Simulation summary

- PaTlK2S4 [P2/m]: r²SCAN+rVV10 conventional cell volume 226.1 Å³, number of formula units Z 1
- In2Ti2N [P-3m1]: r2SCAN conventional cell volume 81.75 Å³, number of atoms in the cell 5
- Na3Si3N5 [Cm]: HSE06 conventional cell volume 504.2 Å³, number of atoms in the cell 44
- BaSrZr2O6 [P4/mmm]: PBEsol conventional cell volume 143.7 Å³, number of formula units Z 1
- AlReTi2 [Cmcm]: r2SCAN conventional cell volume (16 atoms) 246.2 Å³, volume per atom 15.39 Å³
- C18H12N4 [P-1]: r²SCAN+D3(BJ) conventional cell volume 357.6 Å³, number of atoms in the cell 34, volume per atom 10.52 Å³
- LiZr5 [P4/mmm]: HISS conventional cell volume 136.9 Å³, number of atoms in the cell 6
- EuPtBi [P63mc]: r2SCAN conventional cell volume (Z = 2) 153.2 Å³
- In4As3P [Pm-3m]: LDA conventional cell volume (8 atoms) 172.4 Å³
- YPtSb [F-43m]: PBE conventional cell volume (Z = 4) 290.0 Å³
- SrAsSe3 [P2_1/c]: r²SCAN+rVV10 conventional cell volume 556.8 Å³, number of formula units Z 4
- Ca2In2AsSb [P4mm]: PET-OMAD-S (machine-learned potential) conventional cell volume 167.4 Å³, number of atoms in the cell 6, volume per atom 27.90 Å³
- Au2PdSr6 [Pnnm]: r2SCAN conventional cell volume 738.7 Å³, number of formula units Z 2
- TiW2S8 [P-3m1]: r²SCAN+D3(BJ) conventional cell volume (Z = 1) 263.6 Å³
- CaGeTe2 [P4/mmm]: PBEsol conventional cell volume (Z = 1) 114.8 Å³, volume per atom 28.69 Å³
- NbTe [P6_3/mmc]: PET-OMat-S (machine-learned potential) conventional cell volume (Z = 2) 96.52 Å³
- RbCd2AsS [I-4m2]: PET-MAD-S 1.6 (machine-learned potential) conventional cell volume 317.6 Å³, number of formula units Z 2
- SnHgN2 [P3m1]: PET-OMat-S (machine-learned potential) conventional cell volume 67.85 Å³, number of formula units Z 1
- ZnAuHf4 [C2/m]: PET-OMat-S (machine-learned potential) conventional cell volume 242.4 Å³, number of atoms in the cell 12
- SnGe3Se2Te2 [Cm]: PBEsol conventional cell volume 402.4 Å³, number of formula units Z 2
- YTlSe4 [P4/nbm]: r2SCAN conventional cell volume (12 atoms) 325.1 Å³
- Ti5Ag3 [Amm2]: PBEsol conventional cell volume (16 atoms) 263.0 Å³
- Ca2SbF [Pmmn]: r2SCAN conventional cell volume (8 atoms) 202.8 Å³
- Li2MgS2 [P-3m1]: r²SCAN+rVV10 conventional cell volume 79.60 Å³, number of atoms in the cell 5
- Tutton salt K2Ni(SeO4)2·6H2O: r²SCAN+U conventional cell volume 678.9 Å³, number of formula units Z 2
- NiAl2 [I4/mmm]: PET-OMat-S (machine-learned potential) conventional cell volume 80.04 Å³, number of atoms in the cell 6, volume per atom 13.34 Å³
- MgBe3O4 [Pmn21]: r2SCAN conventional cell volume (16 atoms) 126.6 Å³
- Zr2CN [R-3m]: PBEsol conventional cell volume (hexagonal axes, 12 atoms) 147.6 Å³, volume per atom 12.30 Å³
- Ru2CoHfC [P4/mmm]: r2SCAN conventional cell volume 63.50 Å³, number of atoms in the cell 5
- BaSbTe2F [C2/m]: rVV10 conventional cell volume (Z = 4) 641.8 Å³
- CdBe2Se2Te [Cmc2_1]: r²SCAN-L conventional cell volume (Z = 4) 532.1 Å³, volume per atom 22.17 Å³
- IrCo3La4Ge4 [I-42m]: PET-OMat-S (machine-learned potential) conventional cell volume 512.4 Å³, number of formula units Z 2, volume per atom 21.35 Å³